Simulation summary

| Crystal | Space group | Case | Theory | Remark | Result |
|---|---|---|---|---|---|
| orthorhombic NbCrP | Pnma | (100) surface plane, outermost layer P, subsurface Cr | r²SCAN | - | atom-projected moment m of the Cr atoms closest to the surface 3.03 Bohr magnetons |
| Tl2TiO3 | Pnma | at 300 K | r²SCAN | - | 100 × F$_{cubic}$/F$_{harmonic}$ at classical thermal displacements 18; percent of heat-carrying phonon scattering due to four-phonon processes 20; percentage contribution of tunneling to thermal conductivity 25 |
| Sc2Pt | Pnma | - | r²SCAN | - | reflectivity (450 nm) 38 %; reflectivity (550 nm) 49 %; reflectivity (633 nm) 53 %; reflectivity (650 nm) 53 % |
| lanthanum aluminate (10−10) (rhombohedral perovskite structure)–rhodium(001) interface | - | - | r2SCAN+rVV10 | - | interlayer distance at the interface 1.51 Å |
| monoclinic SrTeO$_3$·H$_2$O | P2$_1$/c | - | r2SCAN+rVV10 | - | incompressibility 43 GPa |
| NaCaCeF6 | P3 | - | r2SCAN+U | - | magnetic moment per atom 0.0 μB per atom |
| tetragonal MnPdN$_2$ | I-42d | -2.4% uniaxial strain along [100] | PBEsol | - | calculated energy gap 0.0 eV |
| cubic double perovskite Ba$_2$CaMoO$_6$ | - | V$_{\mathrm{O}}$ center | r2SCAN with HSE06 band edges | further charges may be stable; The perfect crystal gains by a distortion that a defect or a carrier set off in another calculation, so it is probably unstable at 0 K, and these numbers are for the undistorted form | zero-phonon line energy E$_{ZPL}$ for capture of a hole by the defect with charge +1 2.63 eV; relaxation energy for hole capture in charge state +1 0.79 eV; mean phonon energy of the q → q + 1 hole-capture transition with q = +1 80 meV; lower limit of the Huang-Rhys parameter for hole capture at q = +1 9.9; crossing-point barrier for nonradiative multiphonon hole capture by the center in charge state +1 1.07 eV; vertical emission energy for radiative hole capture by the +1 state 1.84 eV |
| tetragonal Fr$_2$PtH$_2$ | I4/mmm | Pd$_{\mathrm{Pt}}$ center, 1 in 5 | PBEsol | - | energy of substitution 0.2 eV |
| hexagonal InW$_3$O$_9$ | P6mm | - | r2SCAN+U | - | spectral position of the reflectivity minimum 690 nm; dip reflectance 8 % |
| cubic NiPS | P2$_1$3 | (210) surface plane, outermost layer S (out of PS), subsurface Ni, P (out of PS) and PS | r²SCAN | - | work function 5.2 eV |
| monoclinic La$_3$Au$_7$Si$_4$ | C2/m | - | r²SCAN | - | electronic density of states N(E$_F$) with SO coupling 0.36 per eV per atom |